Calculated properties

CeSbTe (Pnma) / r2SCAN+rVV10 / cell volume V (Z = 4) 359.8 Å³
monoclinic Sn2KSe4 (Cm) / hybrid DFT (HSE06) / volume of the unit cell (Z = 4) 954.4 Å³
trigonal Pt2ScLaGe2 (P-3m1) / SevenNet-l3i5 (machine-learned potential) / conventional cell volume (Z = 1) 121.8 Å³
antifluorite Rb2S (Fm-3m) / B3LYP / conventional cell volume (12 atoms) 491.5 Å³